Computed values

[PET-OMat-S (machine-learned potential)] Pb2SnSTe2 in Cm: volume of the conventional unit cell (Z = 4) = 778.1 Å³
[DFT-r2SCAN] tetragonal silicon disulfide in I-42d: cell volume (Z = 4) = 267.2 Å³
[DFT-r2SCAN] MgHfPt2Bi2 in I-42d: unit cell volume (Z = 4) = 544.8 Å³
[DFT-PBEsol] Rh2NiCu4 in I4/mmm: unit cell volume = 185.6 Å³, number of atoms in the cell = 14
[PET-OMAD-S (machine-learned potential)] β-TaNO: unit cell volume = 126.9 Å³, number of atoms in the cell = 12
[DFT-r2SCAN] Tl2Hg4Zn3Sn3O16 in P2: volume of the conventional unit cell = 383.0 Å³, number of formula units Z = 1
[DFT-PBE] Ca3Mg2Ni13 in R-3m: conventional cell volume (hexagonal axes) = 758.2 Å³, number of formula units Z = 3
[DFT-PBEsol] HgCdSe2 in R3m: cell volume V (hexagonal axes) = 683.5 Å³, number of formula units Z = 6
[r2SCAN+rVV10] Bi2OS2 in P4/nmm: cell volume (Z = 2) = 216.8 Å³
[DFT-r2SCAN] In3PAsSb in Imm2: unit cell volume = 355.7 Å³, number of formula units Z = 2, volume per atom = 29.64 Å³
[r2SCAN+rVV10] Cs2AgScI6 in Fm-3m: volume of the conventional unit cell (Z = 4) = 1614 Å³, volume per atom = 40.34 Å³
[DFT-HSE06] LiAgP2 in C2/m: unit cell volume (Z = 2) = 154.9 Å³
[DFT-r2SCAN] AlTa3C4 in C2/m: unit-cell volume = 172.6 Å³, number of atoms in the cell = 16
[DFT-PBE] Cs3Cl2Br in Immm: conventional cell volume (12 atoms) = 556.3 Å³, volume per atom = 46.36 Å³
[r2SCAN+D4] (P4H4)(NH3)4 in I-4: conventional cell volume (48 atoms) = 542.4 Å³
[PET-OMAD-S (machine-learned potential)] Hg2SeTe in P-4m2: volume of the unit cell = 126.9 Å³, number of atoms in the cell = 4, volume per atom = 31.71 Å³
[DFT-PBEsol] Hg6SeSTe4 in C2: volume of the conventional unit cell = 677.0 Å³, number of atoms in the cell = 24
[DFT-PBEsol] IrPt4 in I4/m: unit cell volume = 148.3 Å³, number of atoms in the cell = 10
[DFT-PBEsol] Al3BN2P2 in P-4m2: unit cell volume = 102.8 Å³, number of formula units Z = 1
[DFT-r2SCAN] InAgHf2O6 in I-42m: cell volume = 251.2 Å³, number of formula units Z = 2
[DFT (LDA)] Rb2MgSiO4 in I-4: volume of the unit cell = 239.5 Å³, number of formula units Z = 2
[DFT-r2SCAN] MgZn2HgS4 in I-4: cell volume V = 348.1 Å³, number of formula units Z = 2, volume per atom = 21.76 Å³
[DFT-HSE06] PdPt7Ge2 in Cm: conventional cell volume = 318.8 Å³, number of formula units Z = 2, volume per atom = 15.94 Å³
[DFT-PBEsol] Sr2AgPdNi7Au in P-6m2: volume of the unit cell (Z = 1) = 187.8 Å³, volume per atom = 15.65 Å³